{"compound": "tetragonal NpP4S12 (110) surface", "space_group": "I41/a", "system": "outermost layer S, subsurface 2 S, S, P, P and S", "method": "DFT-r2SCAN", "specific surface energy [J/m²]": 0.2}
{"compound": "cubic BAs(111)A covered by hexagonal WSe2(0001), fit 2", "method": "r²SCAN+rVV10", "work of separation per unit area [J/m²]": 0.631, "shortest interfacial contact distance [angstrom]": 2.12, "potential step due to the interface dipole [eV]": -0.0357}
{"compound": "KAgC2", "space_group": "P42/mmc", "method": "DD-PBE0", "calculated minimum vertical band gap [eV]": 4.500}
{"compound": "monoclinic IrPSn", "space_group": "P21/c", "method": "DFT-r2SCAN", "first-neighbor distance r(Ir–P) [angstrom]": 2.30, "first-neighbor distance r(Sn–P) [angstrom]": 2.66}
{"compound": "Fe6NO", "space_group": "R-3", "method": "DFT-HSE06", "calculated bandgap [eV]": 0.0}
{"compound": "Ca5Sn", "space_group": "Cmmm", "method": "DFT-r2SCAN", "unscreened plasma frequency [eV]": 2.61, "rms Fermi velocity ⟨v_F²⟩^(1/2) [×10⁵ m/s]": 3.98, "ρ·λ [×10⁻¹⁶ Ω m²]": 31.0, "lowest free-carrier plasma energy [eV]": 2.58, "maximum Drude plasma frequency [eV]": 2.66, "ρλ along the most favorable axis [×10⁻¹⁶ Ω m²]": 26.8}
{"compound": "3R-AgCrO2", "method": "r²SCAN+U shifted to the HSE06 gap", "static index of refraction (electronic only)": 2.41, "high-frequency dielectric constant": 5.82, "real part of the complex refractive index at 589 nm": 2.54, "Δn(λ → ∞)": 0.084, "double refraction for 589 nm light": 0.090, "Abbe's number": 15}
{"compound": "tetragonal BrCl5Rb2V", "space_group": "I4mm", "system": "substitutional Ta on the vanadium site (Ta_V), 1 in 4", "method": "DFT-r2SCAN", "remark": "doubtful: the run may have ended in a false, metastable or unconverged electronic or spin state", "DOS near EF (about ±0.4 eV) [states/eV per atom]": 0.205, "spin polarisation of the electronic states near the Fermi level [%]": 99.90, "maximum spin magnetic moment on a single atom [Bohr magnetons]": 1.469}
{"compound": "amorphous Zn71Ga15In14 oxide", "method": "r²SCAN+rVV10", "remark": "a learned potential made the glass; this method failed its lab check; its conductivities tend to be low", "kAF (T = 300 K) [W/mK]": 0.760, "heat diffusivity at 300 K [mm²/s]": 0.286}
{"compound": "tetragonal Ga5RhRu4", "space_group": "P4/mmm", "method": "DFT-r2SCAN", "μ0M [T]": 0.036, "spin polarization of the density of states at the Fermi level [%]": -4}
{"compound": "wurtzite CdS", "space_group": "P63mc", "system": "on the r2SCAN+rVV10 structure", "method": "HSE06 with spin-orbit coupling", "calculated Eg (direct) [eV]": 2.21, "expt.": "band gap = 2.45 eV (298 K)"}
{"compound": "La3PbC", "space_group": "Pm-3m", "method": "r²SCAN+rVV10", "shear modulus μ [GPa]": 44, "E-modulus [GPa]": 107}
{"compound": "monoclinic CuF2", "space_group": "P21/c", "method": "DFT-r2SCAN", "atomization energy per atom [eV atom⁻¹]": 3.69, "expt.": "cohesive energy = 3.55 eV per atom (heats of formation)"}
{"compound": "tetragonal Ag5O4PTe", "space_group": "P4/nmm", "method": "HSE06 with spin–orbit coupling", "intrinsic Seebeck coefficient at 900 K with DOS scattering [μV K⁻¹]": -703}
{"compound": "orthorhombic CuF6FrSc", "space_group": "Imma", "method": "DFT-r2SCAN", "E_form [eV atom⁻¹]": -3.2}
{"compound": "RbCuMnTe2", "space_group": "I-4m2", "system": "+2.4% uniaxial strain along [001]", "method": "DFT (LDA)", "total magnetic moment per atom [Bohr magnetons per atom]": 1.0}